PBEsol run on CaBi2HfO6 in R3 finished: elastic stiffness coefficient c33 = 113.7 GPa, elastic stiffness coefficient c44 = 39.47 GPa, νH = 0.342, vL (polycrystal) = 4.167 km/s, speed of sound (shear waves, polycrystal) = 2.041 km/s, Debye temperature from elastic wave velocities = 279.1 K
r2SCAN run on Ho4Ni2InGe4 in C2/m finished: color coordinate L* = 76, a* (CIELAB colour) = 0.00, colour coordinate b* = 3, metric chroma C*ab = 3
r2SCAN with HSE06 band edges run on β-SbO2 in C2/c, C on O's site, site 8f at 0.19 0.45 0.68, in the growth that favours it most finished: defect formation energy at the valence band maximum (q = -2) = 9.36 eV
SevenNet-l3i5 (machine-learned potential) run on TiMoNiAu in P4mm finished: wavenumber of the lowest-lying optical phonon at the Brillouin zone centre (negative if imaginary) = 76.22 1/cm
r2SCAN+U run on ErCu(TeO3)2Cl in P2_1/c finished: AFM transition temperature TN with 4f local moments omitted = 2.7 K, TMF (4f moments excluded) = 13 K, Weiss constant θ without 4f-electron moments = -13 K
r2SCAN run on Mg3Au2 in P-3m1 finished: Au-5d N(EF) per eV per Au atom = 0.034
r2SCAN run on La5Pt4AuAl15 in I4mm finished: unscreened intraband plasma energy = 3.87 eV, lowest principal unscreened plasma frequency = 2.91 eV, first (lowest) plasmon energy = 13.41 eV, quasi-static Q_LSPR (−ε1/ε2) at 633 nm = 0.29, opaque-surface solar absorptance α_sol = 40 %, visible light transmittance of a 10 nm film = 26 %
r2SCAN run on Y3Ni7B2 in P6_3/mmc finished: bulk elastic modulus = 147 GPa
r2SCAN run on LiPdF5 in C2/c finished: effective hole mass along a direction tilted 11° from the normal to the b–c plane = 5.2 m_e, b-axis hole effective mass = 5.3 m_e, hole effective mass at 11 degrees from the crystallographic c direction = 23 m_e
r2SCAN+rVV10 with HSE06 band edges run on P63/mmc InGaO3(0001) on Fm-3m Li2Se(110) finished: valence band discontinuity ΔEv (positive if higher in InGaO3) = -2.72 eV, conduction band discontinuity ΔEc (positive if higher in InGaO3) = -3.10 eV
r2SCAN run on L12 Ni3Fe in Pm-3m, -2% uniaxial strain along [110] (remark: without LO-TO splitting) finished: ω_max(Γ) = 306 1/cm
r2SCAN run on Sr6Ca7H26 in C2/m finished: E_form = -0.54 eV/atom
r2SCAN run on Sr2Ir2InSi in P4mm finished: position of the reflectivity dip = 410 nm, minimum reflectance of the dip = 37 %
r2SCAN run on FeAl2B2 in P4/mbm finished: DOS(EF) = 0.30 per eV per atom
r2SCAN+U run on Ba2CoTeO6 in Fm-3m finished: average Bader volume of Ba = 21.2 Å^3, average Bader volume of Co = 9.2 Å^3, average Bader volume of Te = 8.3 Å^3, average Bader volume of O = 12.6 Å^3
r2SCAN run on Hf2ZrNiPt2Al3 in Amm2 finished: unscreened intraband plasma energy = 3.28 eV, lowest principal unscreened plasma frequency = 0.82 eV, first (lowest) plasmon energy = 16.77 eV, opaque-surface solar absorptance α_sol = 43 %, visible light transmittance of a 10 nm film = 19 %, bandwidth of hyperbolic dispersion = 0.43 eV
r2SCAN run on Pb3SnS4 in Cmmm, external pressure of 3 GPa finished: unit cell dimension a = 8.265 Å, b lattice parameter = 11.68 Å, unit-cell parameter c = 4.129 Å, ρ = 7.238 g/cc, avg. NN distance rNN = 2.902 Å, shortest S–neighbor distance in the first coordination shell = 2.882 Å
BLYP run on RbNaAg4Au2S4 in C2/m finished: Debye temperature from elastic wave velocities = 97.51 K
r2SCAN run on NiPd9In2 in P4/mmm finished: magnetic moment = 0.00 μB/atom
HSE06 run on MgFeVO4 in P41 finished: magnitude of the largest Fe magnetic moment within atomic spheres = 4.02 μ_B, magnitude of the largest V magnetic moment within atomic spheres = 1.51 μ_B, magnitude of the largest O magnetic moment within atomic spheres = 0.20 μ_B
r2SCAN+rVV10 run on La2TeI2 in R-3m (remark: may be too low, without LO-TO splitting) finished: upper limit of the phonon spectrum = 167 1/cm
HSE06 + SOC run on Bi(CO3)F in P-62m, conduction-band electrons finished: Seebeck coefficient at 600 K and a carrier concentration of 1e+18 cm⁻³ = -642 μV/K, Seebeck coefficient at 600 K and a carrier concentration of 1e+19 cm⁻³ = -444 μV/K, Seebeck coefficient at 600 K and a carrier concentration of 1e+20 cm⁻³ = -251 μV/K, Seebeck coefficient at 600 K and a carrier concentration of 1e+21 cm⁻³ = -103 μV/K
HSE06+BSE run on LuSc3O6 in R3 (remark: doubtful) finished: lowest direct exciton binding energy = 0.750 eV, lowest optically allowed excitonic transition energy = 5.517 eV, real part of the complex refractive index at 589 nm with excitonic effects = 2.129
r2SCAN run on Cd3ZnSe2Te2 in R3m finished: volume = 30.3 A^3/atom